Simulation summary

compound; symmetry; theory; imaginary part of the interband dielectric function at 0.5 eV; imaginary part of the interband dielectric function at 0.75 eV; imaginary part of the interband dielectric function at 1 eV; imaginary part of the interband dielectric function at 1.25 eV; imaginary part of the interband dielectric function at 1.5 eV; imaginary part of the interband dielectric function at 2 eV
tetragonal HfTiNbRh; P4mm, no. 99; r²SCAN; 88; 63; 59; 41; 27; 19